Calculated properties

Compound	Symmetry	Theory	Remark	Energy relative to the P21/m order [meV/atom]
BiSbSe3	Cm	MS1	doubtful: it includes the strain energy of another functional's geometry	-1.612